Calculated properties

Formula & Symmetry & Method & Hole DOS mass mdh [m_e] & Effective density of states for holes at T = 300 K [cm⁻³] & Splitting of the top two valence bands [eV] \\
\hline
YbSnBr₄ & P2/m, no. 10 & r2SCAN+rVV10 & 37 & 5.7e+21 & 0.00 \\